Computed values

1. Ge$_3$PtSr [Fmm2]: DFT-r2SCAN cell volume (20 atoms) 412.1 Å³, volume per atom 20.61 Å³